## Bi2Ba4O (I4mm)
HSE06+SOC results
minimum electron effective mass m*_e,min over all directions: 0.15 m₀
m_e* (heaviest direction): 0.86 m₀
m*_DOS (electrons): 0.24 m₀
effective density of states in the conduction band at 300 K: 3e+18 per cm³
effective mass of a hole (m*_h): 0.17 m₀
m_h* in the lightest direction: 0.12 m₀